Computed values

Task: estimate the r2SCAN result for Pt4WNb3Si4 (Pm).
Answer: mean distance from the W site to its 13 nearest neighbours 2.877 Å